Q: What does r2SCAN with HSE06 band edges give for N on the Zn site in cation-ordered wurtzite Zn₃WN₄ (4b site (0.25, 0.33, 0.5))?
A: The full width at half maximum of the emission band at room temperature for electron capture at charge 0 is 0.52 eV.

Q: What does r2SCAN meta-GGA give for PtIr₅S₈ (F-43m)?
A: The average interband ε₂ between 800 and 2500 nm is 19.

Q: What does r2SCAN+rVV10 give for Si–Ca–Ba–O–N glass (30.9 at.% Si, 10.6 at.% Ca, 2.6 at.% Ba, 17.9 at.% O and 38 at.% N) (remark: a learned potential made the glass; this method failed its lab check; its conductivities tend to be low)?
A: The k_AF (T = 600 K) is 1.16 W/m-K.

Q: What does CAM-B3LYP give for LaFeF₆ (Fm-3m) (+0.8% (110) biaxial strain) (remark: without LO-TO splitting)?
A: The top zone-centre optical mode is 610 cm^-1.

Q: What does GGA-PBEsol give for Co₃Ni₃Pt₂ (Pmmm)?
A: The average DOS within approximately ±0.2 eV of the Fermi level is 1.132 states/eV per atom, the spin polarisation in the vicinity of the Fermi level is -68.84 % and the maximum spin magnetic moment on a single atom is 1.802 μB.

Task: estimate the r2SCAN+rVV10 shifted to the HSE06 gap result for C₇H₁₁NO₅ (P-1).
Answer: n(589 nm) at 7° from the a axis 1.55, refractive index (589 nm, 37° from c) 1.79 and refractive index at 589 nm in a direction 51° from the b axis 1.87

Q: What does r2SCAN meta-GGA give for Ga₂Al₂Sn (P4/mbm)?
A: The 5s orbital population per Sn atom (occupied states) is 1.5, the centroid of the occupied Sn 5s PDOS (E_F = 0) is -6.54 eV, the 5p orbital population per Sn atom (occupied states) is 2.2 and the centroid of the occupied Sn 5p PDOS (E_F = 0) is -3.62 eV.

Task: estimate the r2SCAN+rVV10 result for a random alloy of Ge0.625Fe0.375Se2 (I-42d).
Answer: formation energy per atom -0.20 eV/atom